DFT results

G0W0@r2SCAN gives Al4Si in No. 166 an inelastic lifetime τ of 2 eV electrons in the G0W0 approximation of 12.2 fs, a λ_IMFP of electrons at an energy of 2 eV (G0W0) of 18.7 nm, a λ_IMFP of electrons at an energy of 5 eV (G0W0) of 4.2 nm, an inelastic lifetime τ of 2 eV holes in the G0W0 approximation of 13.0 fs and a hole λ_inel (2 eV, G₀W₀) of 17.1 nm.
G0W0@r2SCAN predicts that Mo2CrB2 in P4/mbm has an inelastic lifetime τ of 2 eV electrons in the G0W0 approximation of 5.5 fs, a λ_IMFP of electrons at an energy of 2 eV (G0W0) of 1.3 nm, a λ_IMFP of electrons at an energy of 5 eV (G0W0) of 1.0 nm, an inelastic lifetime τ of 2 eV holes in the G0W0 approximation of 7.3 fs and a hole λ_inel (2 eV, G₀W₀) of 1.8 nm.
G0W0@r2SCAN gives CuHgZn in No. 74 (start: r²SCAN) an inelastic lifetime τ of 2 eV electrons in the G0W0 approximation of 20.8 fs, a λ_IMFP of electrons at an energy of 2 eV (G0W0) of 23.9 nm, an inelastic lifetime τ of 2 eV holes in the G0W0 approximation of 18.8 fs, a hole λ_inel (2 eV, G₀W₀) of 12.0 nm and a λ_IMFP of electrons at an energy of 5 eV (G0W0) of 5.4 nm.
G0W0@r2SCAN gives Mg2PbN in R-3m an inelastic lifetime τ of 2 eV electrons in the G0W0 approximation of 9.2 fs, a λ_IMFP of electrons at an energy of 2 eV (G0W0) of 13.5 nm, a λ_IMFP of electrons at an energy of 5 eV (G0W0) of 2.2 nm, an inelastic lifetime τ of 2 eV holes in the G0W0 approximation of 4.9 fs and a hole λ_inel (2 eV, G₀W₀) of 2.4 nm.
G0W0@r2SCAN gives Ca4OsN4 in No. 2 an inelastic lifetime τ of 2 eV electrons in the G0W0 approximation of 3.5 fs, a λ_IMFP of electrons at an energy of 2 eV (G0W0) of 0.6 nm and a λ_IMFP of electrons at an energy of 5 eV (G0W0) of 0.3 nm.
G0W0@r2SCAN gives Ta4SiC2 in Cmcm an inelastic lifetime τ of 2 eV electrons in the G0W0 approximation of 10.2 fs, a λ_IMFP of electrons at an energy of 2 eV (G0W0) of 3.7 nm, a λ_IMFP of electrons at an energy of 5 eV (G0W0) of 0.7 nm, an inelastic lifetime τ of 2 eV holes in the G0W0 approximation of 10.4 fs and a hole λ_inel (2 eV, G₀W₀) of 3.3 nm.
G0W0@r2SCAN predicts that Hf3TaC4 in No. 166 has an inelastic lifetime τ of 2 eV electrons in the G0W0 approximation of 11.6 fs, a λ_IMFP of electrons at an energy of 2 eV (G0W0) of 8.0 nm, a λ_IMFP of electrons at an energy of 5 eV (G0W0) of 2.1 nm, an inelastic lifetime τ of 2 eV holes in the G0W0 approximation of 17.1 fs and a hole λ_inel (2 eV, G₀W₀) of 9.8 nm.
G0W0@r2SCAN predicts that HfNiAu in P-6m2 has an inelastic lifetime τ of 2 eV electrons in the G0W0 approximation of 5.2 fs, a λ_IMFP of electrons at an energy of 2 eV (G0W0) of 2.3 nm, a λ_IMFP of electrons at an energy of 5 eV (G0W0) of 0.9 nm, an inelastic lifetime τ of 2 eV holes in the G0W0 approximation of 2.2 fs and a hole λ_inel (2 eV, G₀W₀) of 0.3 nm.